Simulation summary

- Sr2PbBaHF7 [Pm]: DFT (PBEsol) unit-cell volume 205.8 Å³, number of formula units Z 1